Calculated properties

## wurtzite gallium nitride [No. 186], F–H defect pair (F_{N}–Hᵢ)
HSE06 results
binding energy (positive if they attract) (F_N(+2) + H_i(+1) → F_N–H_i(+3)): -0.80 eV
binding energy (positive if they attract) (F_N(0) + H_i(+1) → F_N–H_i(+1)): 2.20 eV

## zinc-blende indium phosphide, Sn–vacancy defect pair (Sn_{In}–Va_{In})
HSE06 results
remark: Sn_In–v_In can rearrange into a lower defect; v_In can rearrange into a lower defect
binding energy (positive if they attract) (Fermi level at mid-gap): 0.67 eV
binding energy (positive if they attract) (Fermi level at the conduction band's bottom): 0.92 eV

## A-lanthanum oxide, Si–O defect pair (Si_{La}–Oᵢ)
HSE06 results
remark: the host may rearrange around O_i(+2)
binding energy (positive if they attract) (Fermi level at the host's own trapped hole's level): -0.25 eV

## monoclinic hafnium oxide, Si–F defect pair (Si_{Hf}–Fᵢ)
HSE06 results
remark: some electrons of Si_Hf–F_i(-3) may be the host's own; Si_Hf–F_i can rearrange into a lower defect; some electrons of Si_Hf(-2) may be the host's own; F_i can rearrange into a lower defect
binding energy (positive if they attract) (Si_Hf(-2) + F_i(-1) → Si_Hf–F_i(-3)): 0.07 eV

## α-quartz SiO2 [P3221], S on O's site next to interstitial F
PBE0 results
remark: F_i can rearrange into a lower defect
binding energy (positive if they attract) (S_O(+1) + F_i(0) → S_O–F_i(+1)): 2.86 eV
binding energy (positive if they attract) (S_O(0) + F_i(0) → S_O–F_i(0)): 2.11 eV
binding energy (positive if they attract) (S_O(0) + F_i(-1) → S_O–F_i(-1)): 0.45 eV

## rutile titanium dioxide [No. 136], Nb–H defect pair (Nb_{Ti}–Hᵢ)
HSE06 results
remark: sensitive to the host's soft mode
binding energy (positive if they attract) (Nb_Ti(+1) + H_i(+1) → Nb_Ti–H_i(+2)): 0.00 eV
binding energy (positive if they attract) (Nb_Ti(0) + H_i(0) → Nb_Ti–H_i(0)): -0.01 eV

## cubic zinc telluride, Cl–vacancy defect pair (Cl_{Te}–Va_{Te})
HSE06 results
remark: the host may rearrange around Cl_Te–v_Te(-1); the host may rearrange around Cl_Te(-1); v_Te can rearrange into a lower defect
binding energy (positive if they attract) (Cl_Te(-1) + v_Te(0) → Cl_Te–v_Te(-1)): 1.27 eV

## tetragonal rutile tin dioxide, Ga–N defect pair (Ga_{Sn}–N_{O})
HSE06 results
binding energy (positive if they attract) (Ga_Sn(-1) + N_O(0) → Ga_Sn–N_O(-1)): 0.10 eV

## HfZrO4 [Pc], Al on Zr's site next to Sr on Hf's site, an ordered alloy
HSE06 results
remark: the host may rearrange around Al_Zr–Sr_Hf(-1)
binding energy (positive if they attract) (Al_Zr(-1) + Sr_Hf(0) → Al_Zr–Sr_Hf(-1)): 1.21 eV

## cuprite cuprous oxide, Cl–N defect pair (Cl_{O}–N_{O})
HSE06 results
remark: Cl_O–N_O can rearrange into a lower defect
binding energy (positive if they attract) (Cl_O(+1) + N_O(0) → Cl_O–N_O(+1)): 0.55 eV
binding energy (positive if they attract) (Cl_O(+1) + N_O(-1) → Cl_O–N_O(0)): 1.05 eV

## bixbyite In2O3 [Ia-3], Mg on In's site next to a vacancy of O
HSE06 results
binding energy (positive if they attract) (Fermi level at mid-gap): 1.09 eV
binding energy (positive if they attract) (Fermi level at the conduction band's bottom): 1.01 eV
binding energy (positive if they attract) (between neutral defects): 2.85 eV

## MgO [Fm-3m], Na on Mg's site next to a vacancy of Mg
HSE06 results
binding energy (positive if they attract) (Fermi level at the valence band's top): 0.74 eV
binding energy (positive if they attract) (Fermi level at mid-gap): -0.88 eV
binding energy (positive if they attract) (Fermi level at the conduction band's bottom): -0.88 eV
binding energy (positive if they attract) (between neutral defects): 0.80 eV

## alpha-quartz germanium dioxide [No. 152], Al–Al defect pair (Al_{Ge}–Al_{Ge})
HSE06 results
remark: the host may rearrange around Al_Ge–Al_Ge(0)
binding energy (positive if they attract) (between neutral defects): 0.60 eV

## diamond (carbon), As–O defect pair (As_{C}–O_{C})
HSE06 results
binding energy (positive if they attract) (As_C(+1) + O_C(+1) → As_C–O_C(+2)): -0.12 eV
binding energy (positive if they attract) (As_C(+1) + O_C(0) → As_C–O_C(+1)): 1.53 eV

## zirconium silicate [No. 141], N–N defect pair (N_{O}–N_{O})
PBE0 results
binding energy (positive if they attract) (N_O(0) + N_O(+1) → N_O–N_O(+1)): 2.50 eV
binding energy (positive if they attract) (N_O(0) + N_O(0) → N_O–N_O(0)): 1.41 eV
binding energy (positive if they attract) (N_O(-1) + N_O(-1) → N_O–N_O(-2)): -0.34 eV

## HfSiO4 [I41/amd], B on Si's site next to N on O's site
HSE06 results
remark: B_Si–N_O(+1) has rearranged away from the named sites
binding energy (positive if they attract) (B_Si(0) + N_O(+1) → B_Si–N_O(+1)): 2.98 eV

## diamond-cubic Ge [Fd-3m], Sb on Ge's site next to interstitial O
HSE06 results
binding energy (positive if they attract) (Sb_Ge(+1) + O_i(0) → Sb_Ge–O_i(+1)): 0.00 eV

## monoclinic zirconia [No. 14], Al–Ta defect pair (Al_{Zr}–Ta_{Zr})
PBE0 results
remark: the host may rearrange around Al_Zr–Ta_Zr(+2); the host may rearrange around Al_Zr(+1)
binding energy (positive if they attract) (Al_Zr(+1) + Ta_Zr(+1) → Al_Zr–Ta_Zr(+2)): -0.02 eV

## rhombohedral perovskite lanthanum aluminate, N–N defect pair (N_{O}–N_{O})
r²SCAN results
binding energy (positive if they attract) (N_O(0) + N_O(0) → N_O–N_O(0)): 0.83 eV

## sinoite (disilicon dinitride oxide), B–O defect pair (B_{Si}–O_{N})
HSE06 results
binding energy (positive if they attract) (B_Si(0) + O_N(+1) → B_Si–O_N(+1)): 0.95 eV
binding energy (positive if they attract) (B_Si(-1) + O_N(+1) → B_Si–O_N(0)): 2.01 eV
binding energy (positive if they attract) (B_Si(-1) + O_N(-1) → B_Si–O_N(-2)): -0.32 eV

## 4H-silicon carbide [No. 186], Ti–vacancy defect pair (Ti_{Si}–Va_{Si})
HSE06 results
remark: Ti_Si–v_Si(+1) can rearrange into a lower defect; Ti_Si–v_Si can rearrange into a lower defect; v_Si can rearrange into a lower defect
binding energy (positive if they attract) (Ti_Si(0) + v_Si(0) + h⁺ → Ti_Si–v_Si(+1)): -0.02 eV

## β-silicon nitride, Ge–Ge defect pair (Ge_{Si}–Ge_{Si})
r²SCAN results
remark: Ge_Si–Ge_Si(-4) has rearranged away from the named sites; Ge_Si–Ge_Si(-4) may not be converged; some electrons of Ge_Si–Ge_Si(-4) may be the host's own
binding energy (positive if they attract) (Ge_Si(-2) + Ge_Si(-2) → Ge_Si–Ge_Si(-4)): -1.48 eV

## beta-Ga2O3 [C2/m], C on O's site next to Ti on Ga's site
PBE0 results
remark: the host may rearrange around C_O(+2)
binding energy (positive if they attract) (C_O(+2) + Ti_Ga(+1) → C_O–Ti_Ga(+3)): -0.59 eV

## diamond cubic silicon [No. 227], Al–C defect pair (Al_{Si}–C_{Si})
HSE06 results
binding energy (positive if they attract) (Al_Si(-1) + C_Si(0) → Al_Si–C_Si(-1)): 0.71 eV

## wurtzite aluminum nitride, Y–Y defect pair (Y_{Al}–Y_{Al})
HSE06 results
binding energy (positive if they attract) (Fermi level at the valence band's top): -0.19 eV
binding energy (positive if they attract) (Fermi level at mid-gap): -0.14 eV
binding energy (positive if they attract) (Fermi level at the conduction band's bottom): -0.01 eV
binding energy (positive if they attract) (between neutral defects): -0.14 eV

## zinc-blende AlAs [F-43m], interstitial H next to interstitial H
HSE06 results
binding energy (positive if they attract) (Fermi level at the valence band's top): -0.09 eV
binding energy (positive if they attract) (Fermi level at mid-gap): 1.97 eV
binding energy (positive if they attract) (Fermi level at the conduction band's bottom): -0.12 eV
binding energy (positive if they attract) (between neutral defects): 3.11 eV

## cubic BAs [F-43m], vacancy of As next to a vacancy of B
HSE06 results
remark: v_As–v_B(-1) can rearrange into a lower defect; v_As–v_B can rearrange into a lower defect; v_As(0) can rearrange into a lower defect
binding energy (positive if they attract) (Fermi level at mid-gap): 2.62 eV

## bixbyite yttrium oxide, Ge–Ge defect pair (Ge_{Y}–Ge_{Y})
r²SCAN results
remark: some electrons of Ge_Y–Ge_Y(-4) may be the host's own; the host may rearrange around Ge_Y–Ge_Y(-4); some electrons of Ge_Y(-2) may be the host's own
binding energy (positive if they attract) (Ge_Y(-2) + Ge_Y(-2) → Ge_Y–Ge_Y(-4)): -0.02 eV

## IGZO [No. 10], oxygen divacancy (Va_{O}–Va_{O}), an ordered alloy
r²SCAN results
remark: v_O–v_O(+4) may not be converged
binding energy (positive if they attract) (v_O(+2) + v_O(+2) → v_O–v_O(+4)): -0.55 eV

## sapphire (alumina), C–Si defect pair (C_{Al}–Si_{Al})
HSE06 results
remark: the host may rearrange around C_Al(-2)
binding energy (positive if they attract) (C_Al(-2) + Si_Al(+1) → C_Al–Si_Al(-1)): 1.69 eV

## zinc-blende SiGe [No. 216], vacancy–O defect pair (Va_{Si}–Oᵢ), an ordered alloy
HSE06 results
remark: v_Si–O_i(-1) can rearrange into a lower defect
binding energy (positive if they attract) (Fermi level at mid-gap): 1.06 eV

## zinc-blende GaAs [F-43m], O on As's site next to Se on As's site
HSE06 results
remark: the host may rearrange around O_As–Se_As(0)
binding energy (positive if they attract) (Fermi level at mid-gap): 0.26 eV
binding energy (positive if they attract) (between neutral defects): 1.30 eV